Compound  Symmetry  System  Functional  Remark  Result
AuLuSTe  R-3m, no. 166  -  r2SCAN+D3(BJ)  -  min. optical phonon freq. at Γ (imag. as negative) 22.84 1/cm
AgNaO2  C2/m, no. 12  -  r²SCAN  -  calculated band gap 0.98 eV
KZn2(BO3)Cl2  R32  O vacancy, in the growth that favours it most  r2SCAN with HSE06 band edges  further charges may be stable  midgap formation energy 1.97 eV
Tc2Y2O7  Fd-3m, no. 227  -  r2SCAN, by a search for non-collinear orders  -  total magnetic moment allowing for noncollinear order 0.00 μB per formula unit
amorphous Si78C13N9 at 2.483 g/cm³  -  -  r2SCAN+rVV10  a learned potential made the glass; this method failed its lab check; its conductivities tend to be low  Allen–Feldman κ at 600 K 0.848 W/m-K
Lu6RhBi2  P-62m  (10-10) surface  r²SCAN  -  surface energy 0.87 J/m²
fresnoite-type VBa2Si2O8  -  -  HSE  -  largest magnitude of the magnetisation integrated over one V-centred atomic sphere 0.71 μB
LiH2C5O4  P-1  electrons  HSE06 with spin–orbit coupling  The electrons are so heavy that they may hop rather than move in bands, which the calculation assumes  largest ratio of power factor to scattering time at 300 K 6.2 ×10¹⁰ W/(m K² s); largest ratio of power factor to scattering time at 600 K 4.5 ×10¹⁰ W/(m K² s); largest ratio of power factor to scattering time at 900 K 3.2 ×10¹⁰ W/(m K² s)